rock-salt SrTe (#225)
functional: DFT (r2SCAN)
cell volume (Z = 4): 301.5 Å³

zinc-blende GaN (F-43m)
functional: PET-OMAD-S (machine-learned potential)
cell volume: 91.07 Å³
number of atoms in the cell: 8

Ga4NP2As (#160)
functional: hybrid DFT (HSE06)
cell volume (hexagonal axes): 447.4 Å³
number of formula units Z: 3
volume per atom: 18.64 Å³

CuNiP (F-43m)
functional: DFT-LDA
cell volume (Z = 4): 143.7 Å³